Q: What does r2SCAN give for Ni6ZnTi [Cmmm, orthorhombic]?
A: The density is 8.603 g/cm^3, the average nearest-neighbor distance is 2.497 angstrom, the lattice constant a is 5.088 angstrom, the b-axis length is 6.957 angstrom, the lattice parameter c is 5.076 angstrom and the average nearest-neighbor distance at the 12-coordinate Zn site is 2.509 angstrom.

Q: What does r2SCAN give for AlCo2Nb2Sb [I-42d, tetragonal] (temperature: 300 K)?
A: The wavenumber below which modes carry 50% of the heat in a polycrystal with 100 nm grains is 106 cm⁻¹ and the wavenumber below which modes carry 90% of the heat in a polycrystal with 100 nm grains is 193 cm⁻¹.

Task: estimate the r2SCAN+rVV10 result for a CuAl(001) (C2/m)/TiGe2(111) (Fddd) junction.
Answer: ideal work of separation 2.36 J m⁻², shortest film–substrate distance 2.34 angstrom and contact potential -0.03 eV

Task: estimate the PBEsol result for RhLaSi2 [R-3m, rhombohedral].
Answer: bulk modulus B_0 126 GPa

Q: What does PET-OMat-S+D3(BJ) (machine-learned potential) give for Mg2SrTeO6 [R-3, rhombohedral] (at a pressure of 2.5 GPa)?
A: The mean atomic volume is 12.6 Å³/atom.

Q: What does PBE0 give for a vacancy of Ge next to interstitial H in alpha-quartz GeO2 [P3121] (remark: v_Ge–H_i(-3) may not be converged; v_Ge–H_i can rearrange into a lower defect)?
A: The (-1/-3) CTL above the VBM is 4.56 eV.

Task: estimate the r2SCAN+rVV10 with HSE06 band edges result for a zirconium atom occupying a scandium lattice site in ScSbTe3 [Pnma, orthorhombic].
Answer: unpaired electron count at charge +1 0.00, unpaired electron count at charge 0 1 and unpaired electron count at charge -1 2

Task: estimate the MACE-MPA-0 (machine-learned potential) result for BiBa2Li2Sb [Imma, orthorhombic] ((001) in-plane biaxial strain of +2%).
Answer: ΔE vs. the undeformed cell 4.685 meV/atom and mean in-plane stress σ_∥ (positive = tensile) 1.133 GPa

Q: What does r2SCAN+rVV10 give for Rb3Y3TiSe8 [R-3m]?
A: The calculated band gap is 1.12 eV.

Task: estimate the r2SCAN result for a pair made of a boron atom occupying a silicon lattice site and a germanium atom occupying a silicon lattice site in β-Si3N4 [P6_3/m, hexagonal].
Answer: E_bind for (B_Si–Ge_Si)^0 formed from B_Si^0 + Ge_Si^0 (energy cost of separating the pair) 0.16 eV and E_bind for (B_Si–Ge_Si)^-1 formed from B_Si^-1 + Ge_Si^0 (energy cost of separating the pair) 0.12 eV

Q: What does PBEsol give for CoIr2Nb [Ama2, orthorhombic]?
A: The near-Fermi-level density of states (DOS, window half-width ≈ 0.2 eV) is 0.587 states/eV per atom, the polycrystalline shear modulus in the Voigt-Reuss-Hill approximation is 169.2 GPa, the E_Hill is 430.4 GPa, the Voigt-Reuss-Hill Poisson ratio ν_VRH is 0.272, the longitudinal sound speed in the polycrystalline material is 5.777 km/s and the S-wave velocity of the polycrystalline material is 3.234 km/s.

Q: What does r2SCAN+rVV10 give for Ba8N2S [C2/m, monoclinic]?
A: The single-crystal elastic constant C44 is 4.9 GPa, the single-crystal elastic constant C55 is 5.5 GPa, the single-crystal elastic constant C66 is 5.1 GPa, the single-crystal elastic constant C15 is -0.2 GPa, the single-crystal elastic constant C25 is -2.0 GPa and the single-crystal elastic constant C35 is -0.5 GPa.

Q: What does r2SCAN+rVV10 give for Pt2CoTe4 [Fd-3m, cubic]?
A: The largest atomic magnetic moment is 1.20 μB, the magnetization is 0.00 T, the magnitude of the spin polarisation P at the Fermi energy is 0.00 % and the energy by which FM order is favored over the best competing order is -29 meV per magnetic atom.

Task: estimate the SevenNet-l3i5 (machine-learned potential) result for a zirconium atom occupying a hafnium lattice site in HfScN2 [P4/mmm, tetragonal] (site fraction 1/8).
Answer: ΔE_sub 0.23 eV

Q: What does r2SCAN give for PdBaGe3 [I4mm, tetragonal]?
A: The Ba RMS displacement per axis at 0 K is 0.038 angstrom, the Pd RMS displacement per axis at 0 K is 0.038 angstrom and the Ge RMS displacement per axis at 0 K is 0.044 angstrom.

Task: estimate the r2SCAN result for ZnRhTi4 [P4/mmm, tetragonal].
Answer: unscreened plasma energy of the conduction electrons 3.64 eV, smallest principal value of unscreened ħω_p 2.27 eV, lowest plasmon energy ħω_pl 15.12 eV, plasmonic quality factor −ε_1/ε_2 at 633 nm 0.01, solar absorptance at zero transmittance 42 % and daylight transmission at 10 nm thickness 17 %

Task: estimate the r2SCAN result for La2Sc2Si2O [I4/mmm].
Answer: net spin moment 0.24 μB per atom

Q: What does r2SCAN give for the (201) surface of La6Ti3O5Se9 [C2/m] (ending in O over La, half a plane of Se and La and, on the other side, ending in half a plane of Se over Ti, 2 Se and TiSe)?
A: The γ_avg is 0.74 J m⁻² and the half the trace of the mean surface stress tensor (tensile positive) is 0.8 N/m.

Task: estimate the r2SCAN result for MgCuAg2F6 [P2_1/c, monoclinic].
Answer: splitting between the top valence band and the next same-spin band 0.36 eV

Q: What does r2SCAN give for Al2AgIr2CrTi2 [P-4m2, tetragonal]?
A: The DOS at the Fermi level (SOC included) is 0.44 per eV per atom.

Task: estimate the a dielectric-dependent hybrid + spin-orbit coupling result for β-Al0.25Ga1.75O3/β-AlGaO3, (010) orientation, at the in-plane lattice constant of β-Al0.25Ga1.75O3.
Answer: ΔE_c (β-AlGaO3 relative to β-Al0.25Ga1.75O3) 0.840 eV, calculated band gap E_g of β-Al0.25Ga1.75O3 5.310 eV and calculated band gap E_g of β-AlGaO3 6.194 eV

Task: estimate the r2SCAN+rVV10 result for CsGe2Cl5 [I4/mcm, tetragonal].
Answer: ab-plane hole mass 3.4 mₑ and hole mass parallel to the c-axis 18 mₑ

Q: What does r2SCAN give for ZnPt5Mg2B2 [P4/mbm, tetragonal]?
A: The magnesium electric field gradient (V_zz) is 0.69 ×10²¹ V/m², the quadrupole asymmetry parameter for magnesium is 0.23, the size of the Mg NMR quadrupolar coupling C_Q is 3.32 MHz, the highest-frequency Mg NQR line is 0.984 MHz, the zinc electric field gradient (V_zz) is 0.03 ×10²¹ V/m² and the boron electric field gradient (V_zz) is -0.59 ×10²¹ V/m².

Task: estimate the r2SCAN result for Al4InP4Sb [R3m, rhombohedral] (+3% biaxial strain in (0001), no Poisson relaxation).
Answer: electron band mass 0.38 mₑ

Task: estimate the HSE06+D3 result for IBr [Cmcm, orthorhombic].
Answer: lowest zone-center optical phonon frequency (negative if imaginary) 23.87 cm⁻¹

Task: estimate the vdW-DF2 result for TaRhZn2 [P4mm].
Answer: near-Fermi-level density of states (DOS, window half-width ≈ 0.2 eV) 0.395 states/eV per atom and average band velocity magnitude at E_F 2.562 10⁵ m/s

Q: What does r2SCAN+U give for Ni19PbO20 [P4/nmm, tetragonal]?
A: The largest atomic magnetic moment is 1.66 μB, the magnetization is 0.00 T and the energy by which FM order is favored over the best competing order is -108 meV per magnetic atom.

Task: estimate the r2SCAN+rVV10 result for Bi12Ni4Ca [Im-3, cubic].
Answer: R(450 nm) 58 %, R(550 nm) 62 %, R(633 nm) 63 % and R(650 nm) 64 %

Task: estimate the MACE-MPA-0+D3(BJ) (machine-learned potential) result for fluorite-type SrCl2 (-2.4% [110] uniaxial strain, lateral dimensions fixed).
Answer: lowest zone-center optical phonon frequency (negative if imaginary) 137.8 cm⁻¹

Q: What does r2SCAN give for CdO [P6_3mc, hexagonal]?
A: The single-crystal elastic constant C11 is 135 GPa, the single-crystal elastic constant C12 is 106 GPa, the single-crystal elastic constant C13 is 90.7 GPa, the single-crystal elastic constant C33 is 128 GPa and the single-crystal elastic constant C44 is 15.6 GPa.

Q: What does r2SCAN give for RuBa2F8 [C2/m, monoclinic]?
A: The band gap pressure coefficient is -7.0 meV/GPa, the calculated band-gap deformation potential dE_g/d ln V is 0.34 eV, the calculated a_V (lowest direct gap) is 0.32 eV, the d ln M/d ln V is 0.03 and the bulk modulus is 49.3 GPa.

Q: What does r2SCAN+rVV10 give for an ErMg(100) (Pm-3m)/BaZrO3(100) (Pm-3m) junction (remark: this method failed a lab check: work of separation)?
A: The ideal work of separation is 1.80 J m⁻².